DFT results

Q: What does r2SCAN+rVV10 give for ordered In0.5Ga0.5N (Pmc2_1)?
A: The unit cell volume (8 atoms) is 105.9 Å³.

Q: What does PBEsol give for Ba4SbBiO (I4mm)?
A: The unit cell volume is 501.2 Å³, the number of formula units Z is 2 and the volume per atom is 35.80 Å³.

Task: estimate the PBEsol result for BeCd3Te4 (Amm2).
Answer: unit cell volume (16 atoms) 493.6 Å³

Q: What does SevenNet-l3i5 (machine-learned potential) give for tetragonal yttrium niobate?
A: The unit cell volume is 308.6 Å³ and the number of atoms in the cell is 24.